We ran HSE03 on Pd₅AuC₂ (C2) and found that its cell volume per atom is 13.5 Å³ per atom.
We ran HSE06 hybrid DFT on Cu₃SnP₇ (P2₁/m) and found that its HSE06 BTE lattice thermal conductivity κL in the best-conducting direction at 300 K is 3.99 W/(m·K).